Computed values

When PtN2O2 (space group R-3m) is calculated with HSE06+D3, the conventional cell volume (hexagonal axes, Z = 3) is 206.7 Å³. We ran DFT (r2SCAN) on AuHgS (space group #12) and found that its volume of the conventional unit cell is 298.9 Å³, its number of atoms in the cell is 12 and its volume per atom is 24.91 Å³. We ran DFT (r2SCAN) on VBiCa₂O₆ (space group #36) and found that its unit cell volume (40 atoms) is 587.6 Å³. We ran SevenNet-0 (machine-learned potential) on SiSnGe₂O₈ (space group #10) and found that its volume of the conventional unit cell (12 atoms) is 119.8 Å³ and its volume per atom is 9.986 Å³. When CoMnSc₁₂Te₄ (space group #189) is calculated with DFT-PBEsol, the unit cell volume (Z = 1) is 377.0 Å³. When Pb₂Rh₂U (space group #139) is calculated with rVV10, the volume of the conventional unit cell (Z = 2) is 237.3 Å³ and the volume per atom is 23.73 Å³. We ran DFT (r2SCAN) on MnSr₈Ge (space group #129) and found that its cell volume is 945.8 Å³, its number of formula units Z is 2 and its volume per atom is 47.29 Å³. When orthorhombic perovskite NbKO₃ is calculated with MACE-MPA-0 (machine-learned potential), the unit cell volume (Z = 2) is 137.4 Å³.